Computed values

r2SCAN predicts that barium gallium tantalum oxide (BaGaTaO₅) (C2/c, no. 15) has an isochoric heat capacity (50 K) of 29.6 J/(mol K), an isochoric heat capacity (100 K) of 70.4 J/(mol K), an isochoric heat capacity (200 K) of 126.4 J/(mol K), an isochoric heat capacity (298 K) of 155.2 J/(mol K), an isochoric heat capacity (600 K) of 185.6 J/(mol K) and an isochoric heat capacity (1000 K) of 194.4 J/(mol K). r²SCAN+rVV10 gives C8H10Br2MnN4O2 (C2/c) an isochoric heat capacity (50 K) of 84 J/(mol K), an isochoric heat capacity (100 K) of 159 J/(mol K), an isochoric heat capacity (200 K) of 246 J/(mol K), an isochoric heat capacity (298 K) of 310 J/(mol K), an isochoric heat capacity (600 K) of 451 J/(mol K) and an isochoric heat capacity (1000 K) of 540 J/(mol K). r²SCAN+U predicts that strontium manganese titanium oxide (Sr₃MnTiO₇) (I4mm, no. 107) has an isochoric heat capacity (50 K) of 36 J/(mol K), an isochoric heat capacity (100 K) of 108 J/(mol K), an isochoric heat capacity (200 K) of 199 J/(mol K), an isochoric heat capacity (298 K) of 242 J/(mol K), an isochoric heat capacity (600 K) of 282 J/(mol K) and an isochoric heat capacity (1000 K) of 293 J/(mol K). r2SCAN predicts that strontium manganese arsenide (SrMn₂As₂) (I4/mmm, no. 139) has an isochoric heat capacity (50 K) of 44.5 J/(mol K), an isochoric heat capacity (100 K) of 86.0 J/(mol K), an isochoric heat capacity (200 K) of 112.0 J/(mol K), an isochoric heat capacity (298 K) of 119.0 J/(mol K), an isochoric heat capacity (600 K) of 123.0 J/(mol K) and an isochoric heat capacity (1000 K) of 124.0 J/(mol K). r²SCAN+U gives beta-NiUO₄ an isochoric heat capacity (50 K) of 19.2 J/(mol K), an isochoric heat capacity (100 K) of 52.8 J/(mol K), an isochoric heat capacity (200 K) of 98.4 J/(mol K), an isochoric heat capacity (298 K) of 119.4 J/(mol K), an isochoric heat capacity (600 K) of 140.4 J/(mol K) and an isochoric heat capacity (1000 K) of 146.4 J/(mol K). r2SCAN gives ZrVO₄F (C2/m, no. 12) an isochoric heat capacity (50 K) of 19.6 J/(mol K), an isochoric heat capacity (100 K) of 56.7 J/(mol K), an isochoric heat capacity (200 K) of 105.7 J/(mol K), an isochoric heat capacity (298 K) of 130.2 J/(mol K), an isochoric heat capacity (600 K) of 158.9 J/(mol K) and an isochoric heat capacity (1000 K) of 168.7 J/(mol K). r2SCAN gives BaGa₂Ge₂O₈ (P2₁/c, no. 14) an isochoric heat capacity (50 K) of 53 J/(mol K), an isochoric heat capacity (100 K) of 116 J/(mol K), an isochoric heat capacity (200 K) of 194 J/(mol K), an isochoric heat capacity (298 K) of 239 J/(mol K), an isochoric heat capacity (600 K) of 295 J/(mol K) and an isochoric heat capacity (1000 K) of 313 J/(mol K). r2SCAN gives yttrium bismuth oxide (YBiO₃) (R3c, no. 161) an isochoric heat capacity (50 K) of 24.0 J/(mol K), an isochoric heat capacity (100 K) of 52.0 J/(mol K), an isochoric heat capacity (200 K) of 89.0 J/(mol K), an isochoric heat capacity (298 K) of 105.0 J/(mol K), an isochoric heat capacity (600 K) of 119.0 J/(mol K) and an isochoric heat capacity (1000 K) of 122.5 J/(mol K). r2SCAN predicts that Eu2H3Br (P-3m1) has an isochoric heat capacity (50 K) of 45.0 J/(mol K), an isochoric heat capacity (100 K) of 65.4 J/(mol K), an isochoric heat capacity (200 K) of 81.6 J/(mol K), an isochoric heat capacity (298 K) of 97.2 J/(mol K), an isochoric heat capacity (600 K) of 128.4 J/(mol K) and an isochoric heat capacity (1000 K) of 141.0 J/(mol K). r2SCAN predicts that barium aluminum sulfide (BaAl₄S₇) (Pmn2₁, no. 31) has an isochoric heat capacity (50 K) of 66 J/(mol K), an isochoric heat capacity (100 K) of 134 J/(mol K), an isochoric heat capacity (200 K) of 218 J/(mol K), an isochoric heat capacity (298 K) of 254 J/(mol K), an isochoric heat capacity (600 K) of 287 J/(mol K) and an isochoric heat capacity (1000 K) of 295 J/(mol K). r2SCAN predicts that strontium aluminum oxide (Sr₂Al₆O₁₁) (Pnnm, no. 58) has an isochoric heat capacity (50 K) of 40 J/(mol K), an isochoric heat capacity (100 K) of 110 J/(mol K), an isochoric heat capacity (200 K) of 239 J/(mol K), an isochoric heat capacity (298 K) of 323 J/(mol K), an isochoric heat capacity (600 K) of 422 J/(mol K) and an isochoric heat capacity (1000 K) of 454 J/(mol K). r2SCAN predicts that Pr₃UO₆Cl₃ (P6₃/m, no. 176) has an isochoric heat capacity (50 K) of 68 J/(mol K), an isochoric heat capacity (100 K) of 151 J/(mol K), an isochoric heat capacity (200 K) of 239 J/(mol K), an isochoric heat capacity (298 K) of 277 J/(mol K), an isochoric heat capacity (600 K) of 311 J/(mol K) and an isochoric heat capacity (1000 K) of 318 J/(mol K).